DFT results

| formula | symmetry | theory | remark | result |
|---|---|---|---|---|
| GaAl$_3$N$_4$ | P3m1, no. 156 | DFT-LDA | - | unit cell volume 83.86 Å³; number of formula units Z 1; volume per atom 10.48 Å³ |
| lanthanum oxychloride | P4/nmm, no. 129 | DFT (PBE) | - | volume of the conventional unit cell (6 atoms) 120.4 Å³ |
| cubic Rb2NaBiBr6 | Fm-3m | r²SCAN+rVV10 | - | conventional cell volume 1431 Å³; number of atoms in the cell 40 |
| MgSnAsP | I2$_1$2$_1$2$_1$, no. 24 | HSEsol | - | volume of the unit cell 410.9 Å³; number of atoms in the cell 16 |
| CaFeC | P42/nnm | DFT (r2SCAN) | - | conventional cell volume 197.5 Å³; number of atoms in the cell 12 |
| Li$_5$C$_{16}$F$_3$ | P321, no. 150 | DFT (r2SCAN) | - | volume of the unit cell 213.6 Å³; number of formula units Z 1; volume per atom 8.900 Å³ |
| AgIBr$_2$ | C2/m, no. 12 | SevenNet-0+D3(BJ) (machine-learned potential) | doubtful: it relaxed to a cell whose proportions differ from the given one's by over 8% | volume of the conventional unit cell (Z = 2) 241.9 Å³; volume per atom 30.24 Å³ |
| W$_3$GeO$_8$ | Pmmm, no. 47 | DFT (PBEsol) | - | unit cell volume 129.0 Å³; number of formula units Z 1 |
| CaGaN | P4/mmm, no. 123 | r²SCAN-L | - | unit cell volume 49.25 Å³; number of atoms in the cell 3 |
| TiWB$_2$ | Amm2, no. 38 | DFT (r2SCAN) | - | cell volume V 81.84 Å³; number of atoms in the cell 8 |
| V2CTe | P63/mmc | hybrid DFT (HSE06) | - | volume of the conventional unit cell 108.7 Å³; number of formula units Z 2 |
| TiMnCoSn | F$\bar{4}$3m, no. 216 | r²SCAN-L | - | unit cell volume (16 atoms) 220.7 Å³; volume per atom 13.80 Å³ |